When Rb₄RhO₄ (I4/m, no. 87) is calculated with DFT (r2SCAN), the cell volume per atom is 24 A^3/atom.
When Pd₃Ag₃Sn₂ (Pmm2, no. 25) is calculated with DFT (r2SCAN), the cell volume per atom is 17 A^3/atom.
We ran DFT-PBE on BSeF (Amm2, no. 38) and found that its cell volume per atom is 27 A^3/atom.
When rock-salt CsBr (Fm-3m) is calculated with DFT-PBE, the cell volume per atom is 51 A^3/atom.